DFT results

Nb6Mn6BeSi3BP [No. 143], double counting: fixed, bands: pbesol, kelvin: 600 / PBEsol+DMFT at 600 K with a fixed double counting / minimum of the magnetic-ion character at the VBM and at the CBM (DMFT, 0 if gapless or if the gap is set by a wide band) 0.00 %
W2Mo2Fe3 [No. 191], j: 0.4, double counting: fixed, bands: pbesol, kelvin: 600 / PBEsol+DMFT at 600 K with J = 0.4 eV and a fixed double counting / minimum of the magnetic-ion character at the VBM and at the CBM (DMFT, 0 if gapless or if the gap is set by a wide band) 0.00 %
Co4Ni4Pd [No. 139] / r2SCAN+DMFT at 600 K with a fixed double counting / minimum of the magnetic-ion character at the VBM and at the CBM (DMFT, 0 if gapless or if the gap is set by a wide band) 0.00 %
δ-titanium mononitride / r2SCAN+DMFT at 600 K / minimum of the magnetic-ion character at the VBM and at the CBM (DMFT, 0 if gapless or if the gap is set by a wide band) 0.00 %
Sc4FeAl3 [P4/mmm], double counting: fixed, bands: r2scan, kelvin: 600 / r2SCAN+DMFT at 600 K with a fixed double counting / minimum of the magnetic-ion character at the VBM and at the CBM (DMFT, 0 if gapless or if the gap is set by a wide band) 0.00 % / mean persistent Fe moment (DMFT) 0.35 μB
Fe6Ge2B [No. 189], double counting: fixed, kelvin: 600 / r2SCAN+DMFT at 600 K with a fixed double counting / minimum of the magnetic-ion character at the VBM and at the CBM (DMFT, 0 if gapless or if the gap is set by a wide band) 0.00 %
Sr2CuO4 [No. 139] / r2SCAN+DMFT at 600 K / minimum of the magnetic-ion character at the VBM and at the CBM (DMFT, 0 if gapless or if the gap is set by a wide band) 0.00 %
Co21Sn2B6 [No. 225], double counting: fixed, bands: pbesol, kelvin: 600 / PBEsol+DMFT at 600 K with a fixed double counting / minimum of the magnetic-ion character at the VBM and at the CBM (DMFT, 0 if gapless or if the gap is set by a wide band) 0.00 %
Mo3Cr [No. 129], double counting: fixed, bands: r2scan, kelvin: 600 / r2SCAN+DMFT at 600 K with a fixed double counting / minimum of the magnetic-ion character at the VBM and at the CBM (DMFT, 0 if gapless or if the gap is set by a wide band) 0.00 %
Mn23C6 [Fm-3m] / r2SCAN+DMFT at 600 K with a fixed double counting / minimum of the magnetic-ion character at the VBM and at the CBM (DMFT, 0 if gapless or if the gap is set by a wide band) 0.00 % / mean persistent Mn moment (DMFT) 0.90 μB
Ca2HfCrC2N2 [No. 194], u: 5.5, j: 0.64, double counting: fixed, bands: r2scan, kelvin: 600 / r2SCAN+DMFT at 600 K with U = 5.5 eV, J = 0.64 eV and a fixed double counting / minimum of the magnetic-ion character at the VBM and at the CBM (DMFT, 0 if gapless or if the gap is set by a wide band) 0.00 %
YRhZn [No. 62] / PBEsol+DMFT at 600 K with a fixed double counting / minimum of the magnetic-ion character at the VBM and at the CBM (DMFT, 0 if gapless or if the gap is set by a wide band) 0.00 %
Fe3NiPd4Al8 [No. 221], double counting: fixed, bands: pbesol, kelvin: 600 / PBEsol+DMFT at 600 K with a fixed double counting / minimum of the magnetic-ion character at the VBM and at the CBM (DMFT, 0 if gapless or if the gap is set by a wide band) 0.00 %
TiNbFe2Ru2Sn2 [P-4m2], double counting: fixed, bands: pbesol, kelvin: 600 / PBEsol+DMFT at 600 K with a fixed double counting / minimum of the magnetic-ion character at the VBM and at the CBM (DMFT, 0 if gapless or if the gap is set by a wide band) 0.00 %